First-principles data

[r²SCAN+U] magnesium titanium oxide MgTi₂O₄ (space group P1): elastic constant (C11) = 252 GPa, elastic constant (C12) = 97.2 GPa, elastic constant (C13) = 132 GPa, elastic constant (C22) = 272 GPa, elastic constant (C23) = 135 GPa, elastic constant (C33) = 259 GPa
[r²SCAN with HSE06 band edges] potassium sodium beryllium oxide K₂Na₄Be₂O₅ (space group P4₂/mnm), vacancy on the K sublattice (remark: further charges may be stable): unpaired electrons (charge 0) = 1, unpaired electrons (charge -1) = 0.00
[r²SCAN+U] chromium tin oxide Cr₂SnO₄ (space group R3̄m): magnetic moment = 0.00 μB/atom
[r²SCAN+rVV10 with HSE06 band edges] MgBr₂/SnSe₂ van der Waals heterostructure: electron barrier from the lower sheet into the upper = 2.91 eV
[r²SCAN+rVV10] BaAg₂GeSe₂S₂ (space group Fmm2): distance to the next valence band = 1.29 eV
[DFT (r2SCAN)] Al₄SnGeTe₂ (space group I4̄), -1.2% uniaxial strain parallel to [110]: hole mass (harmonic mean over directions) = 0.224 m_e, energy relative to the unstrained cell = 1.065 meV/atom, uniaxial stress, positive in tension = -0.980 GPa
[DFT (PBEsol)] BeCdGe₂Bi₄ (space group I4̄), at the lattice parameters of BeCdSn₂Bi₄: lowest optical phonon at the zone centre (negative if imaginary) = 36.21 cm⁻¹
[r²SCAN+rVV10 with HSE06 band edges] InSe (0001) (P6₃/mmc) on Y₂O₃ (110): valence offset (film less substrate) = 0.73 eV, conduction offset (film less substrate) = -3.82 eV
[PET-OMAD-S (machine-learned potential)] Pt2Si (space group Immm), on the lattice of Cu2Si: lowest optical phonon at the zone centre (negative if imaginary) = 151.7 cm⁻¹
[DFT (r2SCAN)] Zr-Mn-Ga compound ZrMnGa₂ (space group P4/mmm): absorption of a small sphere in water (400 to 700 nm) = 14 μm²/μm³, absorption of a small sphere in water (700 to 1350 nm) = 5.0 μm²/μm³
[DFT (r2SCAN)] Sc12Co6Ga (space group Im-3): bulk modulus = 76 GPa
[HSE06 with spin–orbit coupling] Hg0.0625Zn0.9375S0.6875Te0.3125/MgS on GaAs(001): electron barrier from the first layer into the second = 0.582 eV, hole barrier from the first layer into the second = 2.032 eV, calculated first layer's gap = 1.919 eV, calculated second layer's gap = 4.534 eV
[r²SCAN+rVV10 shifted to the HSE06 gap] rubidium lithium niobium sulfide RbLi₂NbS₄ (space group I4̄2m): onset of direct absorption at 1 per μm = 3.07 eV, calculated onset above band gap = 0.00 eV, onset of direct absorption at 10 per μm = 3.32 eV, direct absorption at 589 nm = 0.00 per μm, efficiency of an ideal solar cell 0.5 μm thick by direct absorption = 3.8 %
[r²SCAN with HSE06 band edges] SmOF (space group R3̄m), substitutional C impurity at the O site (remark: further charges may be stable; 4f levels left out): transition level above valence band (-1/-2) = 4.04 eV, transition level below conduction band (-1/-2) = 2.20 eV
[DFT (r2SCAN)] Ca2ZrS4 (space group Pbam), at 300 K: median speed (heat carriers along the best direction) = 2.5 km/s, median lifetime (heat carriers along the best direction) = 3.2 ps
[DFT (PBEsol)] hafnium titanium telluride HfTi₂Te₆, substitutional vanadium impurity at the Ti site in a sheet, 1/8 substitution (remark: doubtful: the moment doesn't fit the electron count, so bands are partly filled on this k-mesh): net spin moment of the cell = 1.991 μB, largest spin moment on one atom = 1.627 μB